Simulation summary

crystal, symmetry, system, theory, remark, result
Ba2CdIrO6, No. 225, -, r²SCAN, -, average volume of barium atoms by Bader partitioning 22.5 Å³; average volume of cadmium atoms by Bader partitioning 12.8 Å³; average volume of iridium atoms by Bader partitioning 10.2 Å³; average volume of oxygen atoms by Bader partitioning 12.8 Å³
C8H14O5, No. 4, -, r2SCAN+rVV10 shifted to the HSE06 gap, -, lowest photon energy with direct absorption coefficient α_dir ≥ 1 μm⁻¹ 7.16 eV; calculated E_onset − Eg 0.21 eV; lowest photon energy with direct absorption coefficient α_dir ≥ 10 μm⁻¹ 8.18 eV; direct absorption coefficient at 589 nm 0.00 per μm; ideal PCE at 0.5 μm absorber thickness (direct transitions only) 0.0 %
BaRu2O6, Pbam, -, r2SCAN and HSE06, -, electronic contribution to the dielectric constant 9.88; lattice contribution to the static dielectric constant 33.7; optical index n 3.14; birefringence magnitude 0.828; R (below Eg) 0.267; electronic contribution to the polarizability 20.7 Å³ per formula unit
Sr2Pt4GaSi3, No. 115, -, r²SCAN, -, 11 component of the elastic stiffness tensor in Voigt notation 184 GPa; 12 component of the elastic stiffness tensor in Voigt notation 72.4 GPa; 13 component of the elastic stiffness tensor in Voigt notation 110 GPa; 33 component of the elastic stiffness tensor in Voigt notation 174 GPa; 44 component of the elastic stiffness tensor in Voigt notation 56.3 GPa; 66 component of the elastic stiffness tensor in Voigt notation 13.9 GPa
Bi2AuPuO8, No. 2, -, r2SCAN+U, -, Pu-projected spin moment magnitude from a calculation with spin-orbit coupling 0.94 μ_B; total spin magnetization with SOC 0.95 μB per formula unit
Ba6Sn2NS, No. 225, -, r2SCAN+rVV10, -, Ba 5p orbital occupancy per atom 6.0; barycentre of the filled part of the Ba 5p band referenced to the Fermi energy -13.47 eV; Sn 5s orbital occupancy per atom 1.8; barycentre of the filled part of the Sn 5s band referenced to the Fermi energy -5.84 eV; Sn 5p orbital occupancy per atom 4.0; barycentre of the filled part of the Sn 5p band referenced to the Fermi energy -0.41 eV
Zr2Ru5Si3, No. 36, -, r²SCAN, -, ρ 8.65 g/cm3; formation energy with respect to competing phases 50 meV atom⁻¹; cohesive energy per atom 6.42 eV per atom; electronic DOS g(EF) 0.62 per eV per atom
PdRu2O4, No. 2, -, r2SCAN+U, -, largest atomic magnetic moment 0.66 μ_B; magnetization 0.00 T
YSc2Cu4Ge4, No. 71, -, r²SCAN, -, B0 115 GPa
CsScSnS4, No. 12, -, HSEsol, -, electronic contribution to the dielectric constant 4.78; minimum optical phonon frequency at q = 0 46 cm⁻¹; ω_max(Γ) with LO–TO splitting 384 cm⁻¹
Ta6CoAl2, No. 189, -, r²SCAN, -, Vzz(Co) 4.08 ×10²¹ V/m²; EFG asymmetry (Co) 0.00; abs(CQ) for Co 41.5 MHz; highest NQR transition frequency for Co 8.89 MHz; Vzz(Al) 2.15 ×10²¹ V/m²; EFG asymmetry (Al) 0.00
Pnma Ru2Si(100) on R3m BaTiO3(11-20), -, -, r2SCAN+rVV10, this method failed a lab check: work of separation, work of separation per unit area 1.66 J m⁻²
Rh2HfIn, Fm-3m, -, r²SCAN, -, "real part of the relative permittivity at 633 nm 3.0; optical dielectric constant (imaginary part, 633 nm) 15"
Cu2Ge3Te4, No. 12, -, HSE06, -, calculated minimum direct band gap 0.90 eV; bandgap calculated with spin–orbit coupling (SOC) 0.65 eV; calculated direct band gap with SOC 0.89 eV
MoPt3Si5, P3m1, -, PBEsol+DMFT, -, largest screened d-shell local moment in the paramagnetic phase 0.345 μ_B; instantaneous d-shell moment (maximum over sites) 1.847 μ_B; quasiparticle mass enhancement 1/Z 1.141
ZnCdH2O2F2, Pm, -, PBEsol+D3(BJ), -, me* 0.36 m_0
Pt7Ni, No. 225, "-3% uniaxial strain along [111], other dimensions held", optB86b-vdW, -, average DOS within approximately ±0.2 eV of the Fermi level 1.605 states/eV per atom; spin polarization around the Fermi energy -23.57 %; largest single-site spin moment (m_max) 0.815 μ_B
InAlSe3, No. 161, -, r²SCAN, -, ρ 5.479 g/cm3; ⟨dNN⟩ 2.564 Å; unit-cell parameter a 6.670 Å; cell length c 17.87 Å; average nearest-neighbor distance at the 4-coordinate Se site 2.670 Å
ordered Ba0.5Sr2.5Bi2, No. 12, -, r2SCAN+rVV10, -, CIELAB lightness 67; CIE 1976 a* coordinate -2; yellowness (b*) -1; C* (CIELAB color) 2
Cd2Sn2Sb3P, No. 5, -, r2SCAN+rVV10, -, ρ 5.59 g/cm3; formation energy with respect to competing phases 17 meV atom⁻¹; cohesive energy per atom 2.73 eV per atom
C12H8Cl2N2, No. 14, -, r2SCAN+rVV10, -, 44 component of the elastic stiffness tensor in Voigt notation 7.4 GPa; 55 component of the elastic stiffness tensor in Voigt notation 8.4 GPa; 66 component of the elastic stiffness tensor in Voigt notation 1.1 GPa; 15 component of the elastic stiffness tensor in Voigt notation -6.3 GPa; 25 component of the elastic stiffness tensor in Voigt notation 2.2 GPa; 35 component of the elastic stiffness tensor in Voigt notation 1.4 GPa
RbTmO2, R-3m, -, r²SCAN, -, formation energy per atom -3.04 eV per atom
Cd3BeS4, No. 215, self-trapped hole polaron, r²SCAN, no self-trapped carrier was found, polaron binding energy 0.00 eV
Ba2ZnIrO6, Fm-3m, -, r²SCAN, -, first moment of the normalized barium partial phonon density of states 110 cm⁻¹; first moment of the normalized zinc partial phonon density of states 156 cm⁻¹; first moment of the normalized iridium partial phonon density of states 201 cm⁻¹; first moment of the normalized oxygen partial phonon density of states 382 cm⁻¹